compound & symmetry & functional & result \\
\hline
trigonal In5GaAs3Sb3 & P3m1 & PET-MAD-S 1.6 (machine-learned potential) & conventional cell volume 368.1 Å³; number of atoms in the cell 12 \\
monoclinic Ir2PdNiSi2Ge2 & Pm & DFT (LDA) & unit cell volume (Z = 1) 113.5 Å³; volume per atom 14.19 Å³ \\
TiCu4 & I4/m & EAM (force field) & unit cell volume 129.5 Å³; number of atoms in the cell 10 \\
TlHf3V8O24 & P1 & DFT-HSE06 & volume of the conventional unit cell 511.6 Å³; number of atoms in the cell 36 \\
B1 MgS & - & r2SCAN0 & unit cell volume 139.7 Å³; number of formula units Z 4 \\
hexagonal MoP & P-6m2 & DFT-PBEsol & volume of the unit cell (2 atoms) 28.26 Å³ \\
RhNiP & P4/nmm & DFT-r2SCAN & unit cell volume 71.08 Å³; number of atoms in the cell 6; volume per atom 11.85 Å³ \\
orthorhombic BaWO3F2 & Pbcm & DFT-r2SCAN & cell volume V (Z = 4) 453.9 Å³; volume per atom 16.21 Å³ \\
tetragonal RuRh3Al4 & P4/mmm & OFR2 & cell volume 105.0 Å³; number of formula units Z 1 \\
rhombohedral Na2PtO6 & R-3 & DFT-PBE & conventional cell volume (hexagonal axes) 320.0 Å³; number of atoms in the cell 27 \\
orthorhombic Cd3ZnO4 & Cmmm & MACE-MPA-0 (machine-learned potential) & unit cell volume 204.7 Å³; number of formula units Z 2 \\
TiCoZn & P4mm & DFT-r2SCAN & cell volume V 81.00 Å³; number of formula units Z 2 \\